Computed values

* C2PdRb2 (space group No. 164): PET-OMat-S+D3(BJ) (machine-learned potential) unit-cell volume (Z = 1) 131.2 Å³, volume per atom 26.25 Å³
* AgMgS4Zn2 (space group No. 40): r2SCAN meta-GGA unit-cell volume (32 atoms) 676.1 Å³
* AlGaGe2Sr2Zn4 (space group No. 38): r2SCAN meta-GGA unit-cell volume 403.8 Å³, number of formula units Z 2
* Pt10GaSn (space group P-1): r2SCAN meta-GGA unit-cell volume (Z = 1) 186.5 Å³
* V2W (space group No. 164): DFT (PBEsol) unit-cell volume 41.59 Å³, number of formula units Z 1, volume per atom 13.86 Å³
* Al2AsInSb2 (space group No. 119): DFT-LDA unit-cell volume 336.4 Å³, number of atoms in the cell 12
* 9R-SZn (space group No. 160): r2SCAN meta-GGA unit-cell volume (hexagonal axes, Z = 9) 352.4 Å³, volume per atom 19.58 Å³
* AuLaO2 (space group No. 166): DFT (PBEsol) unit-cell volume (hexagonal axes) 227.0 Å³, number of formula units Z 3
* Ga2Mn2O7Zn2 (space group No. 194): PBE+U unit-cell volume (Z = 2) 318.5 Å³
* Mo7Ti (space group No. 123): r2SCAN+rVV10 unit-cell volume (Z = 1) 123.9 Å³
* BiIn (space group P4/mmm): r2SCAN meta-GGA unit-cell volume (Z = 1) 59.56 Å³
* ordered Zr0.5Ti0.5O2 (space group No. 113): DFT (PBEsol) unit-cell volume 138.2 Å³, number of atoms in the cell 12